Computed values

crystal & symmetry & functional & result \\
\hline
Pd6Au2BP & R-3 & DFT-r2SCAN & volume of the conventional unit cell (hexagonal axes, Z = 3) 453.6 Å³ \\
Sr2Cu3O5 & Cmmm & vdW-DF-cx & volume of the conventional unit cell 260.8 Å³; number of atoms in the cell 20 \\